{"formula": "(0 0 1)-oriented CuO₂Zr₄ surface", "sg": "Cmcm", "case": "top layer half a layer of Zr, then O", "xc": "r2SCAN meta-GGA", "tensile surface stress averaged over directions [N/m]": 1.4}